Calculated properties

We ran r2SCAN on Mg3Ag4Ga (space group R-3m) and found that its 4d-projected electron count per Ag site in the occupied bands is 9.9, its centre of gravity of the occupied Ag 4d states with respect to the Fermi energy is -5.54 eV, its 4s-projected electron count per Ga site in the occupied bands is 1.5, its centre of gravity of the occupied Ga 4s states with respect to the Fermi energy is -6.56 eV, its 4p-projected electron count per Ga site in the occupied bands is 3.2 and its centre of gravity of the occupied Ga 4p states with respect to the Fermi energy is -3.13 eV.

We ran r2SCAN on Ti5TaFe6 (space group Cmmm) and found that its 3d-projected electron count per Ti site in the occupied bands is 2.9, its centre of gravity of the occupied Ti 3d states with respect to the Fermi energy is -2.25 eV, its 5d-projected electron count per Ta site in the occupied bands is 4.1, its centre of gravity of the occupied Ta 5d states with respect to the Fermi energy is -2.98 eV, its 3d-projected electron count per Fe site in the occupied bands is 7.0 and its centre of gravity of the occupied Fe 3d states with respect to the Fermi energy is -1.98 eV.

When Ba2LaIn2Sb4 (space group C2/m) is calculated with r2SCAN+rVV10, the 5p-projected electron count per Ba site in the occupied bands is 6.0, the centre of gravity of the occupied Ba 5p states with respect to the Fermi energy is -14.69 eV, the 5d-projected electron count per La site in the occupied bands is 2.0, the 4f-projected electron count per La site in the occupied bands is 0.2, the centre of gravity of the occupied La 4f states with respect to the Fermi energy is -1.72 eV and the 5s-projected electron count per In site in the occupied bands is 1.2.

We ran r2SCAN on Sc2ZrSn (space group P4/mmm) and found that its 3d-projected electron count per Sc site in the occupied bands is 1.8, its centre of gravity of the occupied Sc 3d states with respect to the Fermi energy is -1.44 eV, its 4d-projected electron count per Zr site in the occupied bands is 3.2, its centre of gravity of the occupied Zr 4d states with respect to the Fermi energy is -1.58 eV, its 5s-projected electron count per Sn site in the occupied bands is 1.4 and its centre of gravity of the occupied Sn 5s states with respect to the Fermi energy is -8.08 eV.